DFT results

NdO(OH) [P21/m] by r2SCAN => volumetric mass density 5.84 g/cc, energy above the convex hull of competing phases -27 meV atom⁻¹ [experimental value: density = 5840 kg/m³ (monoclinic)]
uranium beryllium carbide (UBe16C9) [R-3m], wavelength: 633, thickness: 10 by r2SCAN => reflectance R at λ = 633 nm 26 %, plasmonic quality factor −ε_1/ε_2 at 633 nm 0.00, color coordinate L* 60, redness (a*) 1, b* color value (+ yellow, − blue) -3, chroma √(a*² + b*²) 3
platinum silicide (Pt2Si) [I4/mmm], +3% biaxial strain in the (001) plane by revPBE => lowest zone-center optical phonon frequency (negative if imaginary) 147.7 cm⁻¹
Ba2NF [R-3m], temperature: 600 by self-consistent phonons (a learned potential corrected by PBEsol, on DFT's structure as the potential relaxed it when warm) => static ω_min in the superlattice (600 K, SCPH, PBEsol-corrected MLIP) 18 cm⁻¹, static SCPH frequency of the lowest cell-doubling mode at 600 K with a PBEsol-corrected potential 18 cm⁻¹, static frequency ω of the lowest-lying q = 0 optical phonon at T = 600 K by SCPH on a PBEsol-corrected potential 55 cm⁻¹, σ^A (600 K, SCPH, PBEsol-corrected MLIP) 0.53, SCPH volume V at T = 600 K using an interatomic potential corrected to PBEsol 23.03 A^3/atom, SCPH phonon free energy at 600 K using a machine-learned potential corrected to PBEsol -186.8 meV atom⁻¹
iron selenide (FeSe2) [Pnnm], on the lattice of FeTe2 by PBEsol (remark: doubtful) => net spin moment 0.55 μ_B/atom
La2GeI2 [R-3m] by r2SCAN+D4 => volumetric mass density 5.26 g/cc, energy above the convex hull of competing phases -20 meV atom⁻¹
Ge2SSe [P21/m], sheet, 4 layers by rVV10 => cleavage energy E_cl 0.57 J/m^2
orthorhombic LaFeO3 [Pnma] by r2SCAN => calculated bandgap energy 1.72 eV
Al4Sb2O9 [R-3] by r2SCAN => cell volume per atom 12.6 A^3/atom
HfTiO4 [C2/m] by r2SCAN => volumetric mass density 6.28 g/cc, energy above the convex hull of competing phases 55 meV atom⁻¹, atomization energy per atom 7.24 eV atom⁻¹ [experimental value: HfTiO4 (Pbcn): density = 7.21 g/cm³]
MgPt4Al4 intermetallic [I4/mmm] by PBE => formation energy -0.86 eV atom⁻¹
copper zinc indium selenide (CuZn2InSe4) [I-4] by r2SCAN => cell volume per atom 23.6 A^3/atom
iron osmium oxide (Fe2OsO6) [P-31m] by r2SCAN+U => volumetric mass density 7.21 g/cc, energy above the convex hull of competing phases 35 meV atom⁻¹, density of states at the Fermi level 0.13 per eV per atom
LaAuCdAs2 [P2/m] by r2SCAN+rVV10 => formation energy -0.81 eV atom⁻¹
Ti4C2N [C2/m] by r2SCAN => formation energy -1.25 eV atom⁻¹
ordered Mg0.25Zn0.75S [P-43m] by r2SCAN => calculated E_P at the smallest direct gap 10.62 eV